crystal, symmetry, theory, colour parameter L*, CIE 1976 a* coordinate, b* (CIELAB color), chroma C*
Ti4CAs2N, "P-3m1, trigonal", r2SCAN, 76, 1, 2, 2